Computed values

* Mo3Cr13 [Amm2]: r²SCAN unit cell volume 431.4 Å³, number of formula units Z 2
* KBiTiO4 [P2_1/c]: r2SCAN+rVV10 unit cell volume 398.4 Å³, number of atoms in the cell 28
* Sc2InN [P63/mmc]: r²SCAN unit cell volume 137.1 Å³, number of atoms in the cell 8
* C7H4BrNO [P2_1]: HSE06+D3 unit cell volume (28 atoms) 335.7 Å³
* Y6RhZn5 [Cmmm]: r²SCAN unit cell volume 529.8 Å³, number of formula units Z 2
* GeGa4Te7 [P-3m1]: rev-vdW-DF2 unit cell volume (Z = 1) 322.2 Å³
* Li2SbAsO6 [R3]: r2SCAN+rVV10 unit cell volume (hexagonal axes) 306.6 Å³, number of atoms in the cell 30
* Cd3MnTe4 [Pmm2]: r2SCAN+rVV10 unit cell volume 269.0 Å³, number of atoms in the cell 8